r2SCAN+rVV10 run on Sr3BiN in P6_3/mmc, at a temperature of 300 K finished: κ_ph = 3.3 W m-1 K-1, κ_L (isotopically pure) = 3.3 W m-1 K-1, lattice thermal conductivity at a crystallite size of 100 nm = 2.7 W m-1 K-1, lattice thermal diffusivity (D_lat) = 2.5 mm²/s, constant-volume heat capacity = 1.33 MJ/(m³ K), heat-capacity-weighted anharmonic phonon linewidth as a percentage of frequency = 2.4
DFT (r2SCAN) run on anosovite-type Ta3N5, at a temperature of 600 K finished: κ_ph = 6.6 W m-1 K-1, κ_L (isotopically pure) = 6.6 W m-1 K-1, lattice thermal conductivity at a crystallite size of 100 nm = 4.5 W m-1 K-1, lattice thermal diffusivity (D_lat) = 2.3 mm²/s, constant-volume heat capacity = 2.93 MJ/(m³ K), heat-capacity-weighted anharmonic phonon linewidth as a percentage of frequency = 4.5
r2SCAN+rVV10 run on InGaAsP in R3m, at a temperature of 600 K finished: κ_ph = 9.2 W m-1 K-1, κ_L (isotopically pure) = 9.2 W m-1 K-1, lattice thermal conductivity at a crystallite size of 100 nm = 4.7 W m-1 K-1, lattice thermal diffusivity (D_lat) = 5.4 mm²/s, constant-volume heat capacity = 1.69 MJ/(m³ K), heat-capacity-weighted anharmonic phonon linewidth as a percentage of frequency = 2.3
r2SCAN+rVV10 run on Y4AgBiS8 in R3m, at 300 K finished: lattice contribution to the thermal conductivity parallel to a = 1.7 W m-1 K-1, phonon thermal conductivity along b = 1.7 W m-1 K-1, κ_L along c = 1.7 W m-1 K-1
DFT (r2SCAN) run on Ba2SiO2S2 in P21/m, at 300 K finished: κ_ph = 2.3 W m-1 K-1, κ_L (isotopically pure) = 2.3 W m-1 K-1, lattice thermal conductivity at a crystallite size of 100 nm = 1.6 W m-1 K-1, lattice thermal diffusivity (D_lat) = 1.4 mm²/s, constant-volume heat capacity = 1.56 MJ/(m³ K), heat-capacity-weighted anharmonic phonon linewidth as a percentage of frequency = 2.7
DFT (r2SCAN) run on BaHgO2 in R-3m, at 300 K finished: κ_ph = 7.3 W m-1 K-1, κ_L (isotopically pure) = 7.3 W m-1 K-1, lattice thermal conductivity at a crystallite size of 100 nm = 4.2 W m-1 K-1, lattice thermal diffusivity (D_lat) = 4.8 mm²/s, constant-volume heat capacity = 1.52 MJ/(m³ K), heat-capacity-weighted anharmonic phonon linewidth as a percentage of frequency = 3.5
DFT (r2SCAN) run on Ca2ZnP2 in Cmc2_1, at a temperature of 600 K finished: lattice contribution to the thermal conductivity parallel to a = 2.1 W m-1 K-1, phonon thermal conductivity along b = 1.1 W m-1 K-1, κ_L along c = 1.5 W m-1 K-1
r2SCAN+rVV10 run on MgCd2Se3 in Imm2, at a temperature of 300 K finished: lattice contribution to the thermal conductivity parallel to a = 5.6 W m-1 K-1, phonon thermal conductivity along b = 4.2 W m-1 K-1, κ_L along c = 5.0 W m-1 K-1
r2SCAN+rVV10 run on SnGeSe2 in Pmn2_1, at a temperature of 600 K finished: κ_ph = 1.1 W m-1 K-1, κ_L (isotopically pure) = 1.1 W m-1 K-1, lattice thermal conductivity at a crystallite size of 100 nm = 0.96 W m-1 K-1, lattice thermal diffusivity (D_lat) = 0.68 mm²/s, constant-volume heat capacity = 1.62 MJ/(m³ K), heat-capacity-weighted anharmonic phonon linewidth as a percentage of frequency = 3.6
r2SCAN+rVV10 run on Mg2HgSe3 in Cc, at 300 K finished: κ_ph = 1.1 W m-1 K-1, κ_L (isotopically pure) = 1.2 W m-1 K-1, lattice thermal conductivity at a crystallite size of 100 nm = 0.83 W m-1 K-1, lattice thermal diffusivity (D_lat) = 0.79 mm²/s, constant-volume heat capacity = 1.44 MJ/(m³ K), heat-capacity-weighted anharmonic phonon linewidth as a percentage of frequency = 3.0
r2SCAN+rVV10 run on 2H-WS2, at a temperature of 600 K finished: lattice contribution to the thermal conductivity parallel to a = 94 W m-1 K-1, phonon thermal conductivity along b = 94 W m-1 K-1, κ_L along c = 1.9 W m-1 K-1
r2SCAN+rVV10 run on RbKS in Pnma, at a temperature of 300 K finished: κ_ph = 1.0 W m-1 K-1, κ_L (isotopically pure) = 1.0 W m-1 K-1, lattice thermal conductivity at a crystallite size of 100 nm = 0.84 W m-1 K-1, lattice thermal diffusivity (D_lat) = 0.80 mm²/s, constant-volume heat capacity = 1.27 MJ/(m³ K), heat-capacity-weighted anharmonic phonon linewidth as a percentage of frequency = 4.2